non-crystalline Ag$_5$Si$_{23}$Sb$_{21}$Te$_{51}$
functional: r²SCAN+rVV10
remark: a learned potential made the glass
density d: 5.19 g/cm^3